Computed values

1. Sr3UO6 (space group P21/c): r2SCANh calculated energy gap 3.55 eV